{"compound": "LiAs₃O₈", "space_group": "#12", "method": "r2SCAN", "shortest O nearest-neighbour distance [Å]": 1.622, "distance from O to its farthest first-shell neighbor [Å]": 1.849}